| crystal | symmetry | theory | root-mean-square Fermi velocity [10⁵ m/s] | plasma frequency along a [eV] | plasma frequency along b [eV] | plasma frequency along c [eV] |
|---|---|---|---|---|---|---|
| K3BaHf2W2O12 | P-4m2, no. 115 | DFT-r2SCAN | 4.45 | 2.66 | 2.66 | 2.69 |
| SrCa2Zn2 | Cmmm, no. 65 | DFT-r2SCAN | 5.27 | 5.23 | 2.88 | 4.32 |
| PdAuAl2 | Fm-3m, no. 225 | DFT-r2SCAN | 12.95 | 7.75 | 7.75 | 7.75 |
| half-Heusler NbCoSb | F-43m, no. 216 | DFT-r2SCAN | 2.21 | 3.02 | 3.02 | 3.02 |